H2Si2C2O (P-3m1) by r2SCAN+rVV10 -> net magnetic moment 0.00 μB/formula unit
GeSi11C12 (P-4m2) by DFT (r2SCAN) -> net magnetic moment 0.00 μB/formula unit
Au2HgTl2Bi (R3m) by DFT (r2SCAN) -> total spin moment per formula unit 0.00 μB
NaFeZr2F11 (C2/m) by r2SCAN+U -> magnetic moment 0.00 μB per formula unit
YCd2 (I4/mmm) by DFT (r2SCAN) -> magnetic moment 0.00 μB per formula unit
Pt9Si2As6 (Fm-3m) by r2SCAN+rVV10 -> net moment 0.00 μB/formula unit
CsNdCdTe3 (Cmcm) by DFT (r2SCAN) (remark: 4f moments left out) -> total spin moment 0.00 μB per formula unit
CuThNTe (P4/nmm) by r2SCAN+rVV10 -> total spin moment 0.00 μB per formula unit
UHg2 (P6/mmm) by optB86b-vdW+SOC (remark: other calculations of this phase find no net moment) -> net magnetisation 3.03 μB per formula unit
Cs4NiAg2O2 (I4/mmm) by DFT-PBE -> net magnetic moment 0.00 μB per formula unit
Ba4SrGe2N6 (Cc) by DFT (r2SCAN) -> magnetic moment per formula unit 0.00 μB
In8Pb2Bi (C2/m) by DFT (r2SCAN) -> magnetic moment 0.00 μB/formula unit